Simulation summary

full matrix elements in PBEsol, on HSE06's bands run on MoSeS [P-3m1] finished: μ_e from full e–ph matrix elements = 77 cm2/V·s